TaNb2C3 [C2/m] by r²SCAN -> imaginary part of the dielectric constant due to interband transitions at 3 eV 7.8, imaginary part of the dielectric constant due to interband transitions at 5 eV 13
film of NiSi2 on BeTe (110) by r2SCAN with HSE06 band edges (remark: this method failed a lab check: a barrier's change between two contacts on one III–V crystal; this method failed a lab check: a barrier's change between two nitrides or other such compounds on Si or Ge) -> n-type SBH 1.74 eV, p-type SBH 0.66 eV
Y3Mg3PdPt2 [P-62m] by r²SCAN -> unscreened plasma frequency 3.34 eV, root-mean-square Fermi velocity 3.13 ×10⁵ m/s, ρ·λ 16.0 ×10⁻¹⁶ Ω m², plasma frequency along the direction where it is lowest 2.74 eV, maximum plasma frequency 4.29 eV, ρλ along the most favorable axis 9.61 ×10⁻¹⁶ Ω m²
Y8CSe3S4 [R-3m], neutral Y vacancy (next to 3 S and 3 Se), 32-atom cell by LDA -> density of states N(E) averaged over approximately EF ± 0.4 eV 0.350 states/eV per atom
In2P2SnO8 [P-3] by r2SCAN+rVV10 -> average volume per atom 15.6 Å³ per atom
Ba2YGaTe5 [Cmc2_1], H_i, in the growth that favours it most by r2SCAN+rVV10 with HSE06 band edges (remark: further charges may be stable) -> formation energy with the Fermi level at midgap 1.39 eV
Sb4Te3 [R-3m], -1.2% uniaxial strain along [0001] by SCAN+rVV10 -> strain energy per atom 0.445 meV/atom, uniaxial stress (tension positive) -0.424 GPa
LiAgC2 [P-6m2] by r2SCAN shifted to the HSE06 gap -> computed absorption edge offset above Eg 1.06 eV, optical absorption edge at 10 μm⁻¹ (direct transitions only) 3.35 eV, direct absorption coefficient at 589 nm 0.00 per μm, ideal solar conversion efficiency of a 0.5 micron thick PV cell without phonon-assisted absorption 1.4 %
AuTeI [P2_1/c] by r2SCAN+rVV10 -> ∂Eg/∂p -104 meV/GPa, computed hydrostatic deformation potential of the gap (dE_g/dlnV) 1.71 eV, bulk modulus B 16.5 GPa
pyrite iron disulfide [Pa-3], at 5 GPa by PBEsol -> lowest Γ-point phonon frequency excluding acoustic modes (imaginary reported as negative) 228.4 cm-1, mean κ_lat (T = 300 K) 60.80 W/(m·K), average lattice thermal conductivity of the isotopically pure crystal at 300 K 66.37 W/(m·K); vs observed: FeS2 (pyrite, Pa-3) at ambient pressure: thermal conductivity = 37.9 W/(m K) (273 K)
La8As3Se4 [C2/m] by r2SCAN+rVV10 -> heat of formation -1.95 eV/atom
NaTaO2 [P6_3/mmc] by DD-r2SCANH -> computed electronic band gap 2.56 eV
zinc selenite (ZnSeO3) [Pnma], Li_Zn by r2SCAN+rVV10, against HSE06's band edges -> dopant acceptor level above the VBM 0.77 eV, deepest defect level measured from the nearest band edge 0.77 eV
MgGe2O5 [P-1], F_O, site 2i at 0.12 0.95 0.25 by r2SCAN with HSE06 band edges (remark: further charges may be stable) -> number of unpaired spins in charge state +1 0.00, number of unpaired spins in charge state 0 1
Ba6RhAu2Zn [R3] by r²SCAN -> hull distance 77 meV/atom, cohesion energy 3.00 eV/atom, theoretical density 5.57 g/cc, DFT+SOC formation energy -0.398 eV/atom
AgCuGaBS4 [I-4] by r2SCAN+rVV10 -> shear modulus 36 GPa, Young's modulus 96 GPa
calcite-type iron borate, at 600 K by r2SCAN+U -> median phonon MFP for thermal transport 15 nm, thermal-conductivity-weighted median phonon group velocity 4.4 km s⁻¹, median τph (heat carriers) 2.9 ps
C18H14N2 [C2/c] by r2SCAN+rVV10 -> hull distance 217 meV/atom, cohesion energy 5.27 eV/atom, theoretical density 1.33 g/cc
amorphous 52.8TiO2-34.8SiO2-12.4Nb2O5 (mol%) by r2SCAN+rVV10 (remark: a learned potential made the glass) -> density (d) 3.419 g/cc, Young's modulus 78.459 GPa, ⟨CN_cation⟩ 4.865, avg. bond length 1.835 Å, ΔEf -3.067 eV/atom
CaCuMg6O8 [P4/mmm] by HSE06 -> largest magnitude of the magnetisation integrated over one Cu-centred atomic sphere 0.77 μB
Sr2Pd21As6 [Fm-3m] by r²SCAN -> Pd–As nearest-neighbor distance 2.42 Å, distance between nearest palladium atoms 2.69 Å, Sr–Pd nearest-neighbor distance 2.95 Å
GdFe4B [P6/mmm], (10-10) surface, ending in FeB over 4 Fe by r²SCAN -> work function 4.42 eV
Li2PbUSe4 [P2/m] by r²SCAN -> hull distance 29 meV/atom, cohesion energy 3.98 eV/atom, theoretical density 6.46 g/cc
Sr2CoReO6 [P21/c] by r2SCAN+U -> hull distance 0.0 meV/atom, theoretical density 6.93 g/cc, DFT+SOC formation energy -2.427 eV/atom
AcIClF [R3m] by r2SCAN+rVV10 shifted to the HSE06 gap -> no(589 nm) 1.94, refractive index for 589 nm light polarised parallel to the c-axis 1.96
BaPoO3 [P2_1/m] by r2SCAN shifted to the HSE06 gap -> computed absorption edge offset above Eg 0.04 eV, optical absorption edge at 10 μm⁻¹ (direct transitions only) 3.88 eV, direct absorption coefficient at 589 nm 0.00 per μm, ideal solar conversion efficiency of a 0.5 micron thick PV cell without phonon-assisted absorption 12.6 %
Ca4RhCuZn2 [P-6m2] by r2SCAN+rVV10 -> imaginary part of the dielectric constant due to interband transitions at 0.5 eV 66, imaginary part of the dielectric constant due to interband transitions at 0.75 eV 24, imaginary part of the dielectric constant due to interband transitions at 1 eV 14, imaginary part of the dielectric constant due to interband transitions at 1.25 eV 14, imaginary part of the dielectric constant due to interband transitions at 1.5 eV 13, imaginary part of the dielectric constant due to interband transitions at 2 eV 7.8
GeSn6C [P3m1], +2.4% biaxial strain in the (0001) plane by PET-MAD-S 1.6 (machine-learned potential) -> lowest Γ-point phonon frequency excluding acoustic modes (imaginary reported as negative) 28.28 cm-1
Na3InU3Se8 [R-3m] by r2SCAN+rVV10 -> In local moment 0.04 μB, U local moment 2.40 μB
Sr2(O2)F2 [C2/m] by r²SCAN -> hull distance 22 meV/atom, cohesion energy 4.98 eV/atom, theoretical density 4.38 g/cc
Hf2TiTa2OsAu2 [Pmma] by PBEsol -> magnetic moment 0.00 Bohr magnetons per atom
Ga2Al2As3Sb [Cm], Te_Sb (site 2 of 2), 1 in 6 by optB86b-vdW (remark: doubtful) -> computed maximum gap around the Fermi energy 0.239 eV